{"formula": "Cd3Ga2As2Se2S", "sg": "Imm2, orthorhombic", "xc": "r2SCAN", "unit cell volume (20 atoms) [Å³]": 509.6}
{"formula": "NiO2F", "sg": "C2221", "xc": "PET-OMat-S (machine-learned potential)", "unit-cell volume [Å³]": 171.9, "number of formula units Z": 4}
{"formula": "Ca3C24F2", "sg": "P6/mmm", "xc": "r²SCAN+rVV10", "unit cell volume (29 atoms) [Å³]": 308.6}
{"formula": "trigonal Ti2C", "sg": "R-3m, rhombohedral", "xc": "r2SCAN", "cell volume (hexagonal axes, Z = 3) [Å³]": 118.7, "volume per atom [Å³]": 13.19}
{"formula": "K3Tl3As2", "sg": "P-62m", "xc": "r²SCAN+rVV10", "cell volume V [Å³]": 265.1, "number of atoms in the cell": 8, "volume per atom [Å³]": 33.14}
{"formula": "PdCr2O6", "sg": "P42/mnm, tetragonal", "xc": "r2SCAN", "cell volume V (18 atoms) [Å³]": 175.7, "volume per atom [Å³]": 9.760}
{"formula": "galena (PbS)", "sg": "Fm-3m", "xc": "rev-vdW-DF2", "unit cell volume (Z = 4) [Å³]": 212.0}
{"formula": "SnMoTe4", "sg": "P3m1, trigonal", "xc": "rev-vdW-DF2", "unit-cell volume [Å³]": 169.7, "number of atoms in the cell": 6}